Calculated properties

| Compound | Space group | Case | Method | Remark | Result |
|---|---|---|---|---|---|
| AgB4FO6 | C2, no. 5 | valence-band holes | HSE06 + SOC | The holes are so heavy that they may hop rather than move in bands, which the calculation assumes | thermoelectric power at room temperature and a carrier density of 1e+18 cm⁻³ 817 uV/K; thermoelectric power at room temperature and a carrier density of 1e+19 cm⁻³ 619 uV/K; thermoelectric power at room temperature and a carrier density of 1e+20 cm⁻³ 420 uV/K; thermoelectric power at room temperature and a carrier density of 1e+21 cm⁻³ 222 uV/K |
| F2La2OSe | R-3m, no. 166 | valence-band holes | r2SCAN + SOC | - | thermoelectric power at room temperature and a carrier density of 1e+18 cm⁻³ 536 uV/K; thermoelectric power at room temperature and a carrier density of 1e+19 cm⁻³ 339 uV/K; thermoelectric power at room temperature and a carrier density of 1e+20 cm⁻³ 155 uV/K; thermoelectric power at room temperature and a carrier density of 1e+21 cm⁻³ 46 uV/K |
| ordered GaSe0.75S0.25 | P63mc, no. 186 | valence-band holes | r2SCAN + SOC | - | thermoelectric power at room temperature and a carrier density of 1e+18 cm⁻³ 483 uV/K |
| InO6TeY | P-31c, no. 163 | valence-band holes | HSE06 + SOC | The holes are so heavy that they may hop rather than move in bands, which the calculation assumes | thermoelectric power at room temperature and a carrier density of 1e+18 cm⁻³ 808 uV/K; thermoelectric power at room temperature and a carrier density of 1e+19 cm⁻³ 610 uV/K; thermoelectric power at room temperature and a carrier density of 1e+20 cm⁻³ 412 uV/K; thermoelectric power at room temperature and a carrier density of 1e+21 cm⁻³ 217 uV/K |
| As4GeSe8 | F-43m, no. 216 | valence-band holes | r2SCAN + SOC | The undoped crystal's own electrons and holes change the coefficient by 10 μV/K or more up to 10¹⁸ per cm³ at 600 K and up to 10¹⁹ at 900 K, and the second set's often at heavier doping and lower temperature too. Those values, of which some even have their sign reversed, hang on the gap, and on giving electrons and holes the same relaxation time. r2SCAN usually makes a gap too narrow. HSE06 gives these bands a gap of 0.85 eV | thermoelectric power at room temperature and a carrier density of 1e+18 cm⁻³ 584 uV/K; thermoelectric power at room temperature and a carrier density of 1e+19 cm⁻³ 388 uV/K; thermoelectric power at room temperature and a carrier density of 1e+20 cm⁻³ 205 uV/K; thermoelectric power at room temperature and a carrier density of 1e+21 cm⁻³ 58 uV/K |
| MgSe3Zn2 | Cc, no. 9 | negative charge carriers (e⁻) | r2SCAN + SOC | - | thermoelectric power at room temperature and a carrier density of 1e+18 cm⁻³ -262 uV/K; thermoelectric power at room temperature and a carrier density of 1e+19 cm⁻³ -99 uV/K; thermoelectric power at room temperature and a carrier density of 1e+20 cm⁻³ -26 uV/K |
| O4ScTa | Pnc2, no. 30 | valence-band holes | r2SCAN + SOC | - | thermoelectric power at room temperature and a carrier density of 1e+18 cm⁻³ 744 uV/K; thermoelectric power at room temperature and a carrier density of 1e+19 cm⁻³ 547 uV/K; thermoelectric power at room temperature and a carrier density of 1e+20 cm⁻³ 352 uV/K; thermoelectric power at room temperature and a carrier density of 1e+21 cm⁻³ 176 uV/K |
| grumiplucite (Bi2HgS4) | C2/m, no. 12 | negative charge carriers (e⁻) | r2SCAN + SOC | The undoped crystal's own electrons and holes change the coefficient by 10 μV/K or more up to 10¹⁸ per cm³ at 900 K, and the second set's often at heavier doping and lower temperature too. Those values hang on the gap, and on giving electrons and holes the same relaxation time. r2SCAN usually makes a gap too narrow. HSE06 gives these bands a gap of 1.35 eV | thermoelectric power at room temperature and a carrier density of 1e+18 cm⁻³ -367 uV/K; thermoelectric power at room temperature and a carrier density of 1e+19 cm⁻³ -182 uV/K; thermoelectric power at room temperature and a carrier density of 1e+20 cm⁻³ -67 uV/K |
| KS2Sc | R-3m, no. 166 | valence-band holes | HSE06 + SOC | - | thermoelectric power at room temperature and a carrier density of 1e+18 cm⁻³ 509 uV/K; thermoelectric power at room temperature and a carrier density of 1e+19 cm⁻³ 317 uV/K; thermoelectric power at room temperature and a carrier density of 1e+20 cm⁻³ 162 uV/K; thermoelectric power at room temperature and a carrier density of 1e+21 cm⁻³ 43 uV/K |
| Ba3In2O6 | I4/mmm, no. 139 | valence-band holes | r2SCAN + SOC | - | thermoelectric power at room temperature and a carrier density of 1e+18 cm⁻³ 576 uV/K; thermoelectric power at room temperature and a carrier density of 1e+19 cm⁻³ 378 uV/K; thermoelectric power at room temperature and a carrier density of 1e+20 cm⁻³ 188 uV/K; thermoelectric power at room temperature and a carrier density of 1e+21 cm⁻³ 53 uV/K |
| half-Heusler DyNiSb | - | negative charge carriers (e⁻) | HSE06 | - | thermoelectric power at room temperature and a carrier density of 1e+18 cm⁻³ -581 uV/K; thermoelectric power at room temperature and a carrier density of 1e+19 cm⁻³ -383 uV/K; thermoelectric power at room temperature and a carrier density of 1e+20 cm⁻³ -190 uV/K; thermoelectric power at room temperature and a carrier density of 1e+21 cm⁻³ -48 uV/K |
| Rb2Mg(H2P2O7)2·2H2O | P-1 | holes | r2SCAN + SOC | The holes are so heavy that they may hop rather than move in bands, which the calculation assumes | thermoelectric power at room temperature and a carrier density of 1e+18 cm⁻³ 782 uV/K; thermoelectric power at room temperature and a carrier density of 1e+19 cm⁻³ 583 uV/K; thermoelectric power at room temperature and a carrier density of 1e+20 cm⁻³ 385 uV/K; thermoelectric power at room temperature and a carrier density of 1e+21 cm⁻³ 184 uV/K |
| Cu2InO4Y | P-3m1, no. 164 | negative charge carriers (e⁻) | r2SCAN + SOC | The undoped crystal's own electrons and holes change the coefficient by 10 μV/K or more up to 10¹⁸ per cm³ at 900 K, and the second set's often at heavier doping and lower temperature too. Those values hang on the gap, and on giving electrons and holes the same relaxation time. r2SCAN usually makes a gap too narrow. HSE06 gives these bands a gap of 1.89 eV | thermoelectric power at room temperature and a carrier density of 1e+18 cm⁻³ -428 uV/K; thermoelectric power at room temperature and a carrier density of 1e+19 cm⁻³ -237 uV/K; thermoelectric power at room temperature and a carrier density of 1e+20 cm⁻³ -85 uV/K |
| wolframite-type GaO4Ta | - | negative charge carriers (e⁻) | r2SCAN + SOC | - | thermoelectric power at room temperature and a carrier density of 1e+18 cm⁻³ -568 uV/K; thermoelectric power at room temperature and a carrier density of 1e+19 cm⁻³ -372 uV/K; thermoelectric power at room temperature and a carrier density of 1e+20 cm⁻³ -189 uV/K; thermoelectric power at room temperature and a carrier density of 1e+21 cm⁻³ -86 uV/K |
| AlF6LiSr | P-31c, no. 163 | valence-band holes | r2SCAN + SOC | The holes are so heavy that they may hop rather than move in bands, which the calculation assumes | thermoelectric power at room temperature and a carrier density of 1e+18 cm⁻³ 868 uV/K; thermoelectric power at room temperature and a carrier density of 1e+19 cm⁻³ 670 uV/K; thermoelectric power at room temperature and a carrier density of 1e+20 cm⁻³ 472 uV/K; thermoelectric power at room temperature and a carrier density of 1e+21 cm⁻³ 277 uV/K |
| BeCd3Se4 | P-43m, no. 215 | valence-band holes | r2SCAN + SOC | - | thermoelectric power at room temperature and a carrier density of 1e+18 cm⁻³ 594 uV/K; thermoelectric power at room temperature and a carrier density of 1e+19 cm⁻³ 396 uV/K; thermoelectric power at room temperature and a carrier density of 1e+20 cm⁻³ 206 uV/K; thermoelectric power at room temperature and a carrier density of 1e+21 cm⁻³ 81 uV/K |